{"compound": "ZrCuSiAs", "space_group": "P4/nmm", "method": "r2SCAN", "remark": "−2.51 eV on another face", "r²SCAN adsorption energy of Cl [eV]": -1.96}
{"compound": "Ti6N5", "space_group": "C2/m", "method": "r2SCAN", "r²SCAN adsorption energy of Cl [eV]": -2.327}